{"formula": "CoGe2Y", "sg": "Cmcm", "xc": "r²SCAN", "average on-site harmonic force constant for yttrium [N/m]": 91, "average on-site harmonic force constant for cobalt [N/m]": 182, "average on-site harmonic force constant for germanium [N/m]": 142}
{"formula": "BrCl5Cs2Mo", "sg": "I4mm", "xc": "r²SCAN+U+rVV10", "average on-site harmonic force constant for cesium [N/m]": 29, "average on-site harmonic force constant for molybdenum [N/m]": 270, "average on-site harmonic force constant for bromine [N/m]": 71, "average on-site harmonic force constant for chlorine [N/m]": 76}
{"formula": "SrAg2TiS4", "sg": "I222", "xc": "r²SCAN", "average on-site harmonic force constant for silver [N/m]": 56, "average on-site harmonic force constant for strontium [N/m]": 40, "average on-site harmonic force constant for titanium [N/m]": 263, "average on-site harmonic force constant for sulfur [N/m]": 113}
{"formula": "Mg3S2Se", "sg": "Cc", "xc": "r²SCAN", "average on-site harmonic force constant for magnesium [N/m]": 107, "average on-site harmonic force constant for selenium [N/m]": 117, "average on-site harmonic force constant for sulfur [N/m]": 124}
{"formula": "enargite AsCu3S4", "xc": "r²SCAN", "average on-site harmonic force constant for copper [N/m]": 70, "average on-site harmonic force constant for arsenic [N/m]": 218, "average on-site harmonic force constant for sulfur [N/m]": 139}
{"formula": "Mg3Nb6O11", "sg": "P-3m1", "xc": "r²SCAN", "average on-site harmonic force constant for magnesium [N/m]": 177, "average on-site harmonic force constant for niobium [N/m]": 408, "average on-site harmonic force constant for oxygen [N/m]": 203}
{"formula": "Heusler Co2TiSn", "sg": "Fm-3m", "xc": "r²SCAN", "average on-site harmonic force constant for cobalt [N/m]": 133, "average on-site harmonic force constant for titanium [N/m]": 161, "average on-site harmonic force constant for tin [N/m]": 210}
{"formula": "Al3Co3Si4", "sg": "Im-3m", "xc": "r²SCAN", "average on-site harmonic force constant for cobalt [N/m]": 253, "average on-site harmonic force constant for aluminum [N/m]": 122, "average on-site harmonic force constant for silicon [N/m]": 153}